Crystal	Symmetry	Method	Result
AgTe₂	Pnnm, no. 58	r²SCAN+rVV10	unit-cell volume 172.4 Å³; number of formula units Z 2
C10H6N2O2	P-1	r²SCAN+D3(BJ)	unit cell volume (Z = 2) 420.6 Å³
LuSbO₄	I4̄m2, no. 119	r²SCAN+rVV10	cell volume 170.8 Å³; number of formula units Z 2
TiSe₂ (titanium diselenide)	P6̄m2, no. 187	r²SCAN+rVV10	volume of the unit cell (12 atoms) 265.0 Å³
PtGeSi	P6̄2m, no. 189	vdW-DF3-opt1	unit cell volume 148.1 Å³; number of atoms in the cell 9; volume per atom 16.45 Å³
HfTiO4	P2/c	PBE	cell volume V 136.1 Å³; number of atoms in the cell 12
VW₂Mo₅	I4/mmm, no. 139	r2SCAN	volume of the unit cell 246.4 Å³; number of formula units Z 2
TiPtO₄	Immm, no. 71	PBEsol	unit-cell volume (48 atoms) 509.9 Å³
MgGeO₃ (magnesium metagermanate)	P4mm, no. 99	PBE+D3(BJ)	unit-cell volume 57.01 Å³; number of atoms in the cell 5; volume per atom 11.40 Å³
Pb₃Sn₂CdTe₆	C2/m, no. 12	r2SCAN	cell volume (24 atoms) 788.9 Å³; volume per atom 32.87 Å³
TiNb2AlC2	P63/mmc	MACE-MPA-0 (machine-learned potential)	volume of the conventional unit cell (Z = 2) 157.8 Å³; volume per atom 13.15 Å³
GeIn2Te4	I-4m2	PBEsol	unit-cell volume (14 atoms) 410.2 Å³
In₃AlSb₄	P4̄3m, no. 215	r²SCAN+rVV10	cell volume V 260.5 Å³; number of formula units Z 1
Ca₂Ni₅Zn₅	P3̄m1, no. 164	PBEsol	unit-cell volume 175.9 Å³; number of formula units Z 1
BN (boron nitride)	F4̄3m, no. 216	PET-MAD-S 1.6 (machine-learned potential)	volume of the conventional unit cell 46.85 Å³; number of formula units Z 4
ZnHfO3	R3c	PBEsol	unit-cell volume (hexagonal axes) 342.4 Å³; number of formula units Z 6